First-principles data

MgSn<sub>2</sub>Se<sub>2</sub>Te (Fmm2) by PET-OMat-S (machine-learned potential) => cell volume (24 atoms) 662.5 Å³, volume per atom 27.60 Å³
MoGa<sub>6</sub> (Fm-3m) by PET-OMat-S (machine-learned potential) => unit cell volume (Z = 4) 481.5 Å³
SrPt<sub>3</sub>Sn<sub>2</sub> (P6/mmm) by rSCAN => volume of the conventional unit cell (6 atoms) 128.0 Å³, volume per atom 21.33 Å³
LuCu<sub>6</sub>Ta<sub>7</sub>O<sub>22</sub> (C2) by r²SCAN => volume of the unit cell (Z = 2) 866.2 Å³